crystal & symmetry & functional & result \\
\hline
SrVHO$_{2}$ & P4/mmm & r2SCAN & per-axis rms displacement of Sr atoms from equilibrium at 298 K 0.076 Å; per-axis rms displacement of V atoms from equilibrium at 298 K 0.057 Å; per-axis rms displacement of O atoms from equilibrium at 298 K 0.078 Å; per-axis rms displacement of H atoms from equilibrium at 298 K 0.148 Å \\
AlN & - & r2SCAN & per-axis rms displacement of Al atoms from equilibrium at 298 K 0.055 Å; per-axis rms displacement of N atoms from equilibrium at 298 K 0.058 Å \\
Li3SrMnN3 & R-3 & r2SCAN & per-axis rms displacement of Li atoms from equilibrium at 298 K 0.103 Å; per-axis rms displacement of Sr atoms from equilibrium at 298 K 0.081 Å; per-axis rms displacement of Mn atoms from equilibrium at 298 K 0.063 Å; per-axis rms displacement of N atoms from equilibrium at 298 K 0.081 Å \\
CrSbSe$_{4}$ & C2/m & r2SCAN+rVV10 & per-axis rms displacement of Cr atoms from equilibrium at 298 K 0.090 Å; per-axis rms displacement of Sb atoms from equilibrium at 298 K 0.096 Å; per-axis rms displacement of Se atoms from equilibrium at 298 K 0.097 Å \\
Sr$_{2}$PdScO$_{6}$ & P2$_{1}$/c & r2SCAN & per-axis rms displacement of Sr atoms from equilibrium at 298 K 0.089 Å; per-axis rms displacement of Pd atoms from equilibrium at 298 K 0.052 Å; per-axis rms displacement of Sc atoms from equilibrium at 298 K 0.065 Å; per-axis rms displacement of O atoms from equilibrium at 298 K 0.092 Å \\
BaSm$_{2}$S$_{4}$ & Pnma & r2SCAN+rVV10 & per-axis rms displacement of Ba atoms from equilibrium at 298 K 0.095 Å; per-axis rms displacement of Sm atoms from equilibrium at 298 K 0.088 Å; per-axis rms displacement of S atoms from equilibrium at 298 K 0.094 Å \\
ordered Rb$_{0.75}$K$_{0.25}$TlCl$_{2}$ & R$\bar{3}$m & r2SCAN+rVV10 & per-axis rms displacement of Rb atoms from equilibrium at 298 K 0.175 Å; per-axis rms displacement of K atoms from equilibrium at 298 K 0.176 Å; per-axis rms displacement of Tl atoms from equilibrium at 298 K 0.182 Å; per-axis rms displacement of Cl atoms from equilibrium at 298 K 0.187 Å \\